{"formula": "monoclinic intermetallic YZn11Ga", "sg": "C2/m", "xc": "r2SCAN meta-GGA", "Y 4d partial density of states at the Fermi level per eV per Y atom": 0.58, "Zn 3d partial density of states at the Fermi level per eV per Zn atom": 0.007, "Ga 4s partial density of states at the Fermi level per eV per Ga atom": 0.049, "Ga 4p partial density of states at the Fermi level per eV per Ga atom": 0.26}
{"formula": "ZnB9N", "sg": "R-3m", "xc": "r2SCAN meta-GGA", "basal-plane hole effective mass [m₀]": 0.91, "hole mass parallel to the c-axis [m₀]": 0.29}
{"formula": "orthorhombic copper aluminum tin sulfide CuAlSnS4", "sg": "Imma", "case": "119Sn Mössbauer spectrum", "xc": "r2SCAN meta-GGA", "chemical isomer shift of tin relative to SnO2 or CaSnO3 [mm/s]": 1.23, "tin quadrupole splitting Δ [mm/s]": 0.21, "Vzz(Sn) [×10²¹ V/m²]": -2.46, "asymmetry parameter η of the Sn EFG tensor": 0.40}
{"formula": "Sb2P4O13", "sg": "C2/c", "case": "121Sb Mössbauer spectrum", "xc": "r2SCAN+rVV10", "δIS (Sb, rel. to InSb) [mm/s]": -8.53, "Mössbauer quadrupole coupling of antimony [mm/s]": 11.89, "Vzz(Sb) [×10²¹ V/m²]": -27.1, "asymmetry parameter η of the Sb EFG tensor": 0.15}
{"formula": "L12 FePd3", "sg": "Pm-3m", "xc": "revPBE+D3", "V/N [Å^3/atom]": 14.0}
{"formula": "Cs3PbNp3S8", "sg": "R-3m", "xc": "r2SCAN+rVV10", "abs(m_spin) on Np (SOC) [μ_B]": 3.04, "total spin magnetic moment with spin-orbit coupling [μB per formula unit]": 9.59}
{"formula": "orthorhombic Br3 H3 Ti2", "sg": "Amm2", "xc": "r2SCAN+D3(BJ)", "D(E) averaged from about 0.2 eV below to about 0.2 eV above EF [states/eV per atom]": 0.276, "spin polarization ratio near the Fermi energy [%]": 48.85, "maximum site-projected spin moment [μ_B]": 0.217}
{"formula": "orthorhombic ordered Sr0.5Ca1.5Ge", "sg": "Pmc21", "case": "La dopant on a Ca site (La_Ca), 2b lattice site, (x, y, z) = (0.5, 0.43, 0.04), growth limit where this defect forms most easily", "xc": "r2SCAN with HSE06 band edges", "energy of formation for net charge +1 with the electron chemical potential at the VBM [eV]": -0.43, "energy of formation for net charge -1 with the electron chemical potential at the VBM [eV]": 1.39}
{"formula": "BaGaB4O8(OH)·H2O", "sg": "C2/c", "xc": "r2SCAN meta-GGA", "per-atom electron population of the occupied Ba(5p) states": 5.9, "barycentre of the filled part of the Ba 5p band referenced to the valence band edge Ev [eV]": -9.82, "per-atom electron population of the occupied Ga(4s) states": 0.5, "barycentre of the filled part of the Ga 4s band referenced to the valence band edge Ev [eV]": -5.85, "per-atom electron population of the occupied Ga(4p) states": 0.8, "barycentre of the filled part of the Ga 4p band referenced to the valence band edge Ev [eV]": -3.68}
{"formula": "orthorhombic yttrium magnesium indium sulfide YMgInS4", "sg": "Imma", "case": "In antisite on the Y site (In_Y), at the allowed chemical potentials that minimize its formation energy", "xc": "r2SCAN with HSE06 band edges", "defect formation enthalpy with the Fermi energy at midgap [eV]": -0.03}
{"formula": "cubic ordered Mg0.125Cd0.875Te", "sg": "F-43m", "xc": "r2SCAN+rVV10", "compression modulus [GPa]": 42}
{"formula": "BaPd2BiAs", "sg": "P21/m", "xc": "r2SCAN meta-GGA", "Vzz(Ba) [×10²¹ V/m²]": -4.32, "asymmetry parameter η of the Ba EFG tensor": 0.32, "magnitude of e²qQ/h at the Ba site [MHz]": 24.6, "max. NQR freq. (Ba) [MHz]": 12.5, "Vzz(Bi) [×10²¹ V/m²]": 24.7, "asymmetry parameter η of the Bi EFG tensor": 0.18}
{"formula": "La6SiP4", "sg": "Cmcm", "xc": "r2SCAN+rVV10", "per-atom electron population of the occupied La(5d) states": 2.0, "per-atom electron population of the occupied La(4f) states": 0.1, "La 4f-band center vs. EF (occupied states) [eV]": -1.86, "per-atom electron population of the occupied Si(3p) states": 3.1, "Si 3p-band center vs. EF (occupied states) [eV]": -1.26, "per-atom electron population of the occupied P(3p) states": 3.8}
{"formula": "Ti2InN", "sg": "P63/mmc", "case": "In 3d core level, reference: indium, in space group 139", "xc": "r2SCAN meta-GGA", "binding energy relative to the Fermi level [eV]": 443.83, "shift in binding energy [eV]": -0.07, "initial-state term of the binding energy shift ΔEB [eV]": -0.07, "screening correction to the initial-state core-level shift [eV]": 0.01}
{"formula": "tetragonal lanthanum rhodium tin arsenide La2Rh4SnAs3", "sg": "P-4m2", "xc": "r2SCAN meta-GGA", "imaginary dielectric function ε2 (interband only) at 0.5 eV": 42, "imaginary dielectric function ε2 (interband only) at 0.75 eV": 34, "imaginary dielectric function ε2 (interband only) at 1 eV": 31, "imaginary dielectric function ε2 (interband only) at 1.25 eV": 26, "imaginary dielectric function ε2 (interband only) at 1.5 eV": 17, "imaginary dielectric function ε2 (interband only) at 2 eV": 14}
{"formula": "rock-salt niobium(IV) carbide", "case": "dilute O dopant on a C site (O_C)", "xc": "r2SCAN meta-GGA", "ΔH_sol at saturation [eV]": 0.35, "solute-induced volume change [Å³ per solute atom]": 0.8}
{"formula": "monoclinic yttrium scandium nitride YSc5N6", "sg": "C2/m", "xc": "r2SCAN meta-GGA", "pressure dependence ∂νi/∂P of the highest-frequency vibration [cm-1/GPa]": 3.6, "Grüneisen parameter γi of the highest-wavenumber mode": 1.12, "minimum mode Grüneisen parameter for frequencies at or above 50 cm-1": 0.97, "B [GPa]": 202}
{"formula": "amorphous (In2O3)0.373(SnO2)0.418(Al2O3)0.119(ZnO)0.09", "xc": "r2SCAN+rVV10", "remark": "a learned potential made the glass", "harmonic cV at 500 K [kJ/(kg K)]": 0.466, "harmonic cV at 600 K [kJ/(kg K)]": 0.482}
{"formula": "tetragonal yttrium antimonide Y2Sb", "sg": "P4/nmm", "xc": "r2SCAN+rVV10", "G [GPa]": 40.9, "elastic modulus [GPa]": 102, "Poisson ratio": 0.24, "crystal density [g/cm³]": 5.91, "K [GPa]": 66.0, "universal anisotropy index A^U": 0.28}
{"formula": "tetragonal intermetallic CoAl2", "sg": "P4/mmm", "xc": "r2SCAN meta-GGA", "avg. Im ε_inter for λ from 800 to 2500 nm": 5.8}
{"formula": "hexagonal intermetallic Sc3Zr5Ti", "sg": "P-62m", "xc": "DFT (PBEsol)", "V/N [Å^3/atom]": 21.5}
{"formula": "vertical PtSSe/GeI2 heterostructure of monolayers", "xc": "r2SCAN+rVV10 with HSE06 band edges", "remark": "this method failed a lab check: barrier for holes", "valence band offset Ev(GeI2) − Ev(PtSSe) [eV]": -0.283}
{"formula": "Ta2O5(100) [C2/c]/BiAlO3(11-20) [R3c] heterointerface", "xc": "r2SCAN+rVV10 with HSE06 band edges", "valence band offset Ev(Ta2O5) − Ev(BiAlO3) [eV]": -0.52}
{"formula": "CaHgO2", "sg": "R-3m", "case": "at 600 K", "xc": "r2SCAN meta-GGA", "cutoff frequency for 50% of the phonon heat transport in 100 nm grains [cm⁻¹]": 79, "cutoff frequency for 90% of the phonon heat transport in 100 nm grains [cm⁻¹]": 210}